DFT results

r2SCAN meta-GGA gives SnCdCs2TeSe3 in Cm a conventional cell volume (16 atoms) of 573.7 Å³.

r2SCAN meta-GGA predicts that Zn3RhCa2 in P6_3/mmc has a conventional cell volume (Z = 2) of 223.9 Å³ and a volume per atom of 18.66 Å³.

r2SCAN meta-GGA predicts that Pd5Sc4Ca in P4/mmm has a conventional cell volume (Z = 1) of 186.6 Å³.

rev-vdW-DF2 predicts that mercuric bromide in P4_2/nmc has a conventional cell volume (6 atoms) of 199.4 Å³.

DFT (PBEsol) gives BaNiSi in P213 a conventional cell volume of 261.4 Å³ and a number of formula units Z of 4.

DFT (PBEsol) predicts that Sc2BaS3 in P-3m1 has a conventional cell volume (Z = 1) of 123.8 Å³.

r2SCAN meta-GGA gives Mn2AlB4 in Immm a conventional cell volume of 117.6 Å³ and a number of atoms in the cell of 14.

DFT (PBE) predicts that ordered Sn0.5Ge0.5O2 in P2_1/c has a conventional cell volume of 123.0 Å³ and a number of atoms in the cell of 12.

optB88-vdW predicts that Ge5C in I-4m2 has a conventional cell volume (Z = 2) of 240.2 Å³.

DFT (PBEsol) gives SrCs2Se2O8 in R-3m a conventional cell volume (hexagonal axes, Z = 3) of 686.0 Å³.

DFT (PBE) predicts that PtPd2Cs2S4 in Fmmm has a conventional cell volume (Z = 4) of 1036 Å³.

r2SCAN meta-GGA gives AgRuCoScSr in P-1 a conventional cell volume of 1740 Å³ and a number of formula units Z of 16.

DFT (PBEsol) gives GaHg2CuTeS3 in Cm a conventional cell volume (16 atoms) of 377.2 Å³.

HSEsol predicts that SnRuNb6 in Pm-3 has a conventional cell volume (8 atoms) of 137.4 Å³.

r2SCAN meta-GGA predicts that Sn4Au2PdLi in P6_3mc has a conventional cell volume (Z = 2) of 351.8 Å³.

DFT (PBEsol) predicts that Au3Li in I4/mmm has a conventional cell volume (8 atoms) of 130.0 Å³.

r2SCAN+U gives Ra2GdCu2CoO7 in Pmmm a conventional cell volume (Z = 1) of 183.6 Å³ and a volume per atom of 14.12 Å³.

HSE06 hybrid DFT predicts that OsKCsO4 in I-4 has a conventional cell volume (Z = 2) of 371.8 Å³.

DFT (PBEsol) predicts that rubidium oxide in R-3m has a conventional cell volume (hexagonal axes, 18 atoms) of 568.2 Å³.

PET-MAD-S 1.6+D3(BJ) (machine-learned potential) gives CaFAt in P4/nmm a conventional cell volume of 155.5 Å³ and a number of atoms in the cell of 6.

r2SCAN meta-GGA gives Ga2In2YAs5 in Immm a conventional cell volume of 438.6 Å³ and a number of formula units Z of 2.

DFT-LDA gives Ni2W3Ta in Cmmm a conventional cell volume of 167.0 Å³ and a number of atoms in the cell of 12.

r2SCAN+rVV10 gives UCuTlTe4 in P2_1/m a conventional cell volume of 419.0 Å³ and a number of atoms in the cell of 14.

r2SCAN meta-GGA gives BaCa2P2 in P-3m1 a conventional cell volume (Z = 1) of 154.8 Å³ and a volume per atom of 30.96 Å³.